OFR2 predicts that antiperovskite Fe3GaC has a unit cell volume of 53.20 Å³ and a number of formula units Z of 1.

PET-OMat-S (machine-learned potential) gives Ga2AlAs3 [Cm] a unit cell volume of 569.3 Å³ and a number of formula units Z of 4.

r2SCAN+rVV10 predicts that CoAuTe4 [P2/m] has a unit cell volume of 151.7 Å³, a number of formula units Z of 1 and a volume per atom of 25.29 Å³.

r2SCAN meta-GGA gives CdBe4S2Se3 [I-4m2] a unit cell volume of 360.3 Å³ and a number of formula units Z of 2.